DFT results

[r²SCAN] orthorhombic Al3RuNi in Cmme, #67, 2 + 2 superlattice: average distance from Ni to its 14 nearest neighbors = 2.728 angstrom